Computed values

crystal & space group & system & theory & result \\
\hline
K4H2Se & R-3m, No. 166 & - & r2SCAN+rVV10 & D_calc 1.70 g/cm3; signed distance to the hull of all other phases (positive above) 71 meV atom⁻¹; energy of cohesion 2.24 eV atom⁻¹ \\
YAuZn & Pnma, No. 62 & wavelength: 633, thickness: 10 & PBEsol, from the optical spectrum & plasma frequency of the conduction electrons 4.01 eV \\